Within PBEsol, tetragonal LaGeB (space group I4_1md) is found to have a unit cell volume (12 atoms) of 215.0 Å³ and a volume per atom of 17.92 Å³.
tetragonal In3PtBa (space group I4mm) was studied in TM, where its cell volume equals 261.9 Å³ and its number of atoms in the cell equals 10.
trigonal W2HfO8 (space group P-3m1) was studied in PET-OMat-S+D3(BJ) (machine-learned potential), where its cell volume (Z = 1) equals 187.0 Å³ and its volume per atom equals 17.00 Å³.
Within PBEsol, cubic perovskite CsCaF3 (space group Pm-3m) is found to have a unit cell volume (5 atoms) of 90.91 Å³ and a volume per atom of 18.18 Å³.
hexagonal MgHf4C2As (space group P-6m2) was studied in PET-OMat-S (machine-learned potential), where its unit cell volume (Z = 1) equals 137.0 Å³.
rhombohedral VTa2NbC3 (space group R3m) was studied in PET-OMat-S (machine-learned potential), where its volume of the conventional unit cell (hexagonal axes, Z = 3) equals 249.9 Å³.
Within r²SCAN, B1 LiCl is found to have a volume of the unit cell (8 atoms) of 133.6 Å³.
Rb3CuO2 (space group P21/c) was studied in r2SCAN+U, where its unit cell volume equals 564.5 Å³ and its number of formula units Z equals 4.
Within MACE-MPA-0 (machine-learned potential), trigonal Al2LuScO6 (space group P-3m1) is found to have a volume of the conventional unit cell (Z = 1) of 109.7 Å³ and a volume per atom of 10.97 Å³.
triclinic C18H12AuS12 (space group P-1) was studied in rVV10, where its volume of the unit cell equals 552.1 Å³ and its number of formula units Z equals 1.
orthorhombic Ga2Mg4Y2Si (space group Pmc2_1) was studied in r²SCAN, where its volume of the unit cell equals 386.8 Å³ and its number of formula units Z equals 2.
Within PBEsol, tetragonal PtEuGe3 (space group I4mm) is found to have a cell volume of 196.0 Å³ and a number of formula units Z of 2.
Within SevenNet-0 (machine-learned potential), orthorhombic Nb3Zr3N4O6 (space group Amm2) is found to have a unit cell volume of 444.9 Å³ and a number of formula units Z of 2.
rhombohedral Ni2RuGe4 (space group R-3m) was studied in LDA, where its cell volume V (hexagonal axes, Z = 3) equals 305.6 Å³.
full-Heusler FeCo2Ge was studied in HSEsol, where its unit cell volume equals 181.1 Å³, its number of formula units Z equals 4 and its volume per atom equals 11.32 Å³.
Within PET-OMAD-S (machine-learned potential), tetragonal Al3BN2P2 (space group P-4m2) is found to have a conventional cell volume of 102.5 Å³ and a number of atoms in the cell of 8.
orthorhombic Pt4KP2 (space group Cmmm) was studied in r²SCAN, where its cell volume equals 268.2 Å³ and its number of atoms in the cell equals 14.
rhombohedral NbScSr2O6 (space group R-3) was studied in PBEsol, where its conventional cell volume (hexagonal axes) equals 387.5 Å³ and its number of atoms in the cell equals 30.
Within r²SCAN, Ti6PtPb (space group F4132) is found to have a cell volume of 1095 Å³, a number of atoms in the cell of 64 and a volume per atom of 17.11 Å³.
Zr3NbGa2C2 (space group P3m1) was studied in r²SCAN, where its unit-cell volume equals 130.3 Å³ and its number of formula units Z equals 1.
Within PET-OMat-S (machine-learned potential), monoclinic Cu3Ni3Co (space group Cm) is found to have a unit cell volume (14 atoms) of 156.6 Å³.
fluorite CdF2 (space group Fm-3m) was studied in PBEsol, where its cell volume V equals 155.4 Å³ and its number of atoms in the cell equals 12.
monoclinic InNaAs2O7 (space group C2) was studied in WC, where its conventional cell volume (Z = 2) equals 297.9 Å³.
Within PET-MAD-S 1.6+D3(BJ) (machine-learned potential), FrLiHgTeSe (space group C2221) is found to have a cell volume V (Z = 4) of 640.6 Å³ and a volume per atom of 32.03 Å³.
Within SCAN+rVV10, monoclinic Pt2Si2S3O3 (space group Cm) is found to have a volume of the unit cell (20 atoms) of 327.3 Å³.
perovskite InGdO3 was studied in r²SCAN, where its unit cell volume (Z = 4) equals 264.0 Å³ and its volume per atom equals 13.20 Å³.
Within RPBE, SrCdSbF (space group P4/nmm) is found to have a cell volume V (Z = 2) of 203.9 Å³ and a volume per atom of 25.49 Å³.
monoclinic W2MoNb2Al (space group C2/m) was studied in HSEsol, where its volume of the conventional unit cell (Z = 4) equals 381.7 Å³.
Within r²SCAN, monoclinic Pt3W (space group C2/m) is found to have a conventional cell volume (48 atoms) of 729.6 Å³.
Within r²SCAN, monoclinic Pd3Fe5Cr2 (space group P2/m) (remark: doubtful) is found to have a cell volume V (Z = 1) of 134.0 Å³.
rhombohedral Al3In4NP6 (space group R3m) was studied in GFN1-xTB (tight binding), where its cell volume V (hexagonal axes, Z = 3) equals 964.8 Å³.
Within r²SCAN, cubic Np3AcRb4O12 (space group Im-3m) is found to have a volume of the unit cell (Z = 2) of 679.2 Å³ and a volume per atom of 16.98 Å³.